Crystal & Space group & System & Functional & Remark & Result \\
\hline
3C-CSi & F-43m & Mn diffusing interstitially, doubly positive, unpaired electrons: 5 & HSE06 & - & three-dimensional migration energy 2.53 eV \\
CdTe & - & As diffusing interstitially, singly positive & HSE06 & this method missed its lab check & three-dimensional diffusion barrier 0.63 eV \\
AsGa & - & Ar diffusing interstitially, net charge 0 & HSE06 & - & three-dimensional migration energy 1.07 eV \\
hexagonal BN & - & vacancy-mediated C diffusion on the N sublattice, net charge 0 & r2SCAN & this method missed its lab check & three-dimensional diffusion barrier 5.94 eV \\
OZn & - & Si diffusing interstitially, net charge +4 & RPA+ on r2SCAN's orbitals & this method missed its lab check & diffusion barrier in the (0 0 1) plane 2.64 eV \\
bulk 2H-MoS$_2$ & P6$_3$/mmc & Hf diffusing interstitially, net charge 0 & HSE06 & In r2SCAN a form with the displaced host atom further from the guest, or the host further rearranged, lies up to 0.3 eV below the lowest compact form; If the spin changes on the way, to 2 unpaired electrons, the barrier in r2SCAN could be as low as 1.14 eV & migration energy in the (0 0 1) plane 1.51 eV \\
bulk 2H-S$_2$W & - & Co diffusing interstitially, singly positive, unpaired electrons: 2 & RPA+ on HSE06's orbitals & In earlier runs, with structures that HSE06 relaxed itself, its barrier was 0.54 eV, so r2SCAN's may not suit this or the later methods; The program warned of gap_may_close; this method missed its lab check & diffusion barrier in the (0 0 1) plane 0.42 eV \\
InP & - & Sn diffusing interstitially, doubly positive & HSE06 & - & three-dimensional migration energy 0.96 eV \\
ordered In$_{0.875}$Al$_{0.125}$P & F-43m & Al diffusing interstitially, ion charge: 3, path: the easiest & HSE06 on a learned potential's paths & - & migration barrier 1.53 eV \\
rutile O$_2$Ti & - & O diffusion via vacancies, doubly positive & HSE06 & not checked against measurements & migration energy for a nearest-neighbour jump of 2.54 Å 0.59 eV \\
corundum Al$_2$O$_3$ & - & Ge diffusing interstitially, net charge +4 & RPA+ on r2SCAN's orbitals & this method missed its lab check & three-dimensional diffusion barrier 3.64 eV \\
AlPd$_2$Sr$_2$ & Fdd2 & Sr diffusion via vacancies, path: the easiest & r2SCAN on a learned potential's paths & - & migration barrier 0.48 eV \\
orthorhombic N$_2$OSi$_2$ & - & B diffusing interstitially, singly negative & HSE06 & this method missed its lab check & diffusion barrier in the (0 0 1) plane 3.40 eV \\
TeZn & - & Sb diffusing interstitially, singly negative & r2SCAN & The final single points moved r2SCAN's barrier by +0.14 eV, so it depends on the k-points, or on which electronic state a run finds & three-dimensional migration energy 0.55 eV \\
In2O3 & Ia-3 & Sn migration by the vacancy mechanism, bixbyite, on In's site, paired with a vacancy of In, charge -2 & r2SCAN & - & three-dimensional migration energy 2.75 eV; energy of the highest saddle point for an impurity jump 2.75 eV \\
HfZrO4 & Pc & Mn migration by the interstitial mechanism, ordered ferroelectric, charge +3, unpaired electrons: 4 & HSE06 & - & migration barrier along [1 0 0] 2.31 eV \\